Computed values

With r²SCAN, we obtain for magnesium orthogermanate (Fd-3m, #227) (temp. 600 K) a phonon thermal conductivity of 15 W m⁻¹ K⁻¹, a κ_lat without phonon-isotope scattering of 15 W m⁻¹ K⁻¹, a κ_ph with boundary scattering for 100 nm grains of 9.9 W m⁻¹ K⁻¹, a thermal diffusivity due to phonons of 4.0 mm²/s, a ρc_v of 3.75 MJ/(m³ K) and a heat-capacity-weighted relative anharmonic linewidth (% of phonon frequency) of 1.9.

Calculations on CaSbO2I (P21/m, #11) with HSE yield a theoretical bandgap energy of 3.55 eV.

With r²SCAN, we obtain for Mg3Rh2IrSn3 (P-62m, #189) an interband part of Im ε(ω) at a photon energy of 3 eV of 11 and an interband part of Im ε(ω) at a photon energy of 5 eV of 11.

Calculations on RbV2MoO8 (P-1) with r²SCAN+U yield a mass per unit volume of 3.33 g/cm³.

With r²SCAN+rVV10, we obtain for C10H20CaN2O8S2 (P-1, #2) a rigid-layer exfoliation energy of 33.9 meV/Å², a centre-to-centre layer separation in the crystal of 6.89 Å and a minimum interlayer atom–atom distance of 1.94 Å.

With HSE, we obtain for LaTaPt2Sn2 (Pmn21) a theoretical smallest direct band-gap energy E_g,dir of 1.06 eV, a theoretical SOC-corrected band gap of 0.90 eV and a theoretical minimum vertical band gap in the presence of SOC of 1.08 eV.

With r²SCAN, we obtain for AgZnMn4Se8 (F-43m, #216) a theoretical bandgap energy of 0.00 eV.

With RPBE, we obtain for the (100) Hf3As3Te surface (I-43m, #217) a RPBE E_ad(CO) of -0.70 eV.

With DFT-LDA, we obtain for MnCoNi6 (Pmm2) a density of states within about 0.2 eV of the Fermi energy of 1.227 states/eV per atom, a near-E_F spin polarization of -48.89 % and a max. atomic spin moment m_s of 2.750 Bohr magnetons.

With r²SCAN+U, we obtain for MnScInF6 (P312, #149) a theoretical bandgap energy of 3.91 eV.

With r²SCAN+U, we obtain for β-VO(SO4) (Pnma) a shear modulus of 44.7 GPa, a Young modulus of 109 GPa, a lateral contraction ratio ν of 0.21, a mass per unit volume of 3.29 g/cm³, a bulk modulus of 52.7 GPa and an elastic anisotropy index Aᵁ of 2.1. When VO(SO4) (α, P4/n) is measured, the density is 3.36 g/cm³ (powder, X-ray density).

With r²SCAN, we obtain for MoNiPt2 (Pmmm, #47) an ω_p of 6.09 eV, a √⟨v_F²⟩ of 5.25 ×10⁵ m/s, a bulk resistivity × electron mean free path of 7.30 ×10⁻¹⁶ Ω m², a lowest plasma frequency ω_p of 4.98 eV, a largest intraband plasma frequency of 7.30 eV and a best-axis ρλ of 5.35 ×10⁻¹⁶ Ω m².

With r²SCAN, we obtain for CoSi3P3 (P21, #4) (remark: signs depend on the cell's orientation) a piezoelectric stress constant (e34) of -0.03 C/m2 and a piezoelectric stress constant (e36) of -0.05 C/m2.

Calculations on gadolinium pyrosilicate (C2/m, #12) (P = 20 GPa) with DD-r²SCANH yield a max. atomic spin moment m_s of 6.928 Bohr magnetons.

With r²SCAN+D4, we obtain for Sb3AsS6 (Cm, #8) (ISPIN = 1) a V/N of 24.5 Å³ per atom.

With r²SCAN+rVV10, we obtain for Rb2AgBi (Cmcm) a shear modulus of 7.1 GPa, a Young modulus of 18.7 GPa, a lateral contraction ratio ν of 0.32, a mass per unit volume of 5.27 g/cm³, a bulk modulus of 16.9 GPa and an elastic anisotropy index Aᵁ of 2.4.